DFT results

With PBE, we obtain for the Cd-Mg-Bi compound CdMg2Bi2 (P-3m1) a calculated VBM–CBM gap of 0.00 eV.

Calculations on L11 PtAg (R-3m) with PBEsol yield a volume of 15.6 Å³/atom.

With PBE+D3(BJ), we obtain for a freestanding sheet of BiSb3SeTe5 (Cm) (1-layer) a cleavage energy of 0.45 J m⁻².

Experiment gives Cr2Te3 (P-31c) a density of 7 g/cm³. Calculations on the chromium telluride Cr2Te3 (P-31c) with r²SCAN yield a crystallographic density D_x of 6.28 g/cm3, an energy above the lowest-energy combination of other phases of -8 meV atom⁻¹, a cohesive energy per atom of 3.22 eV/atom and a DOS(E_F) of 0.23 per eV per atom.